{"compound": "rutile tin dioxide", "method": "PBE+D3", "conventional cell volume [Å³]": 75.78, "number of formula units Z": 2, "volume per atom [Å³]": 12.63}
{"compound": "WC-type zirconium monosulfide", "method": "hybrid DFT (HSE06)", "conventional cell volume [Å³]": 35.13, "number of formula units Z": 1, "volume per atom [Å³]": 17.56}
{"compound": "hcp ruthenium", "space_group": "P6₃/mmc, #194", "method": "r2SCAN+rVV10", "conventional cell volume (2 atoms) [Å³]": 26.83, "volume per atom [Å³]": 13.42}
{"compound": "cubic RhIrCuGe", "space_group": "F4̄3m, #216", "method": "DFT (r2SCAN)", "conventional cell volume (Z = 4) [Å³]": 211.0, "volume per atom [Å³]": 13.19}
{"compound": "orthorhombic MnCoNi₄", "space_group": "Pmm2, #25", "method": "DFT (r2SCAN)", "conventional cell volume [Å³]": 66.67, "number of atoms in the cell": 6}
{"compound": "orthorhombic Pd₂AgH₃", "space_group": "Immm, #71", "method": "DFT (r2SCAN)", "conventional cell volume (12 atoms) [Å³]": 111.2}
{"compound": "cubic nitrogen trifluoride", "space_group": "P2₁3, #198", "method": "r2SCAN+rVV10", "conventional cell volume [Å³]": 222.2, "number of formula units Z": 4, "volume per atom [Å³]": 13.89}
{"compound": "tetragonal Zr₃TiNb₂Sb₂", "space_group": "I4mm, #107", "method": "N12", "conventional cell volume [Å³]": 314.8, "number of formula units Z": 2, "volume per atom [Å³]": 19.67}
{"compound": "tetragonal K₂SCl₄", "space_group": "I4/mmm, #139", "method": "PBE0", "conventional cell volume [Å³]": 426.3, "number of atoms in the cell": 14}
{"compound": "monoclinic Rb₂Ag₂GeS₄", "space_group": "C2/c, #15", "method": "DFT (r2SCAN)", "conventional cell volume [Å³]": 961.2, "number of atoms in the cell": 36}
{"compound": "hexagonal Ti₂Ni₃Pd₃", "space_group": "P6₃/mmc, #194", "method": "DFT (r2SCAN)", "conventional cell volume [Å³]": 211.4, "number of atoms in the cell": 16}
{"compound": "tetragonal ordered Al₀.₈Ga₀.₂N", "space_group": "I4̄m2, #119", "method": "PET-OMAD-S+D3(BJ) (machine-learned potential)", "conventional cell volume [Å³]": 209.7, "number of atoms in the cell": 20, "volume per atom [Å³]": 10.48}
{"compound": "orthorhombic NpTe₂", "space_group": "Immm, #71", "method": "DFT (r2SCAN)", "conventional cell volume (Z = 4) [Å³]": 384.6, "volume per atom [Å³]": 32.05}
{"compound": "ullmannite-type IrBiS", "method": "hybrid DFT (HSE06)", "conventional cell volume (Z = 4) [Å³]": 232.5, "volume per atom [Å³]": 19.38}
{"compound": "tetragonal LaScSb", "space_group": "I4/mmm, #139", "method": "DFT (r2SCAN)", "conventional cell volume [Å³]": 348.1, "number of atoms in the cell": 12}
{"compound": "ScYInGa", "space_group": "P4mm", "method": "MACE-MPA-0 (machine-learned potential)", "conventional cell volume [Å³]": 92.43, "number of atoms in the cell": 4}
{"compound": "MoI3", "space_group": "Pmmn", "method": "r2SCAN+rVV10", "conventional cell volume [Å³]": 575.4, "number of atoms in the cell": 16}
{"compound": "rhombohedral MgZn₄S₃Se₂", "space_group": "R3m, #160", "method": "DFT (r2SCAN)", "conventional cell volume (hexagonal axes) [Å³]": 643.0, "number of formula units Z": 3}
{"compound": "rhombohedral Bi₃AlTe₆", "space_group": "R3m, #160", "method": "GFN1-xTB (tight binding)", "conventional cell volume (hexagonal axes) [Å³]": 850.0, "number of formula units Z": 3}
{"compound": "trigonal SrIrRhSe₆", "space_group": "P312, #149", "method": "DFT (PBEsol)", "conventional cell volume [Å³]": 206.9, "number of atoms in the cell": 9}
{"compound": "trigonal NaAgCl₂", "space_group": "P3m1, #156", "method": "vdW-DF2", "conventional cell volume (Z = 3) [Å³]": 287.3}
{"compound": "rhombohedral Mg₉Mn₃N₈", "space_group": "R3̄, #148", "method": "DFT (r2SCAN)", "conventional cell volume (hexagonal axes) [Å³]": 1454, "number of formula units Z": 6}
{"compound": "NbIBrCl3", "space_group": "P21", "method": "r2SCAN+rVV10", "conventional cell volume (Z = 2) [Å³]": 386.3}
{"compound": "face-centered cubic palladium", "method": "PW91", "conventional cell volume [Å³]": 61.10, "number of atoms in the cell": 4}
{"compound": "2H-lead iodide", "space_group": "P3̄m1, #164", "method": "DFT (r2SCAN)", "conventional cell volume [Å³]": 135.7, "number of atoms in the cell": 3}
{"compound": "orthorhombic TaMoN₂", "space_group": "Imm2, #44", "method": "DFT (PBEsol)", "conventional cell volume [Å³]": 82.14, "number of atoms in the cell": 8}
{"compound": "monoclinic PdSeS", "space_group": "P2₁/c, #14", "method": "vdW-DF3-opt2", "conventional cell volume [Å³]": 243.4, "number of formula units Z": 4}
{"compound": "monoclinic RuNi₃GeSi₃", "space_group": "Pm, #6", "method": "SevenNet-l3i5 (machine-learned potential)", "conventional cell volume [Å³]": 104.2, "number of formula units Z": 1}
{"compound": "hexagonal Hf₃Ta₃N₈", "space_group": "P6̄, #174", "method": "DFT (r2SCAN)", "conventional cell volume (14 atoms) [Å³]": 194.9, "volume per atom [Å³]": 13.92}
{"compound": "tetragonal PtNi₅Sn₂", "space_group": "I4/mmm, #139", "method": "DFT (r2SCAN)", "conventional cell volume [Å³]": 212.5, "number of atoms in the cell": 16}
{"compound": "Ca2LiGe", "space_group": "F-43m", "method": "DFT (PBEsol)", "conventional cell volume [Å³]": 371.1, "number of formula units Z": 4}
{"compound": "rhombohedral CaMgS₂", "space_group": "R3̄m, #166", "method": "DFT (r2SCAN)", "conventional cell volume (hexagonal axes, Z = 3) [Å³]": 242.2, "volume per atom [Å³]": 20.18}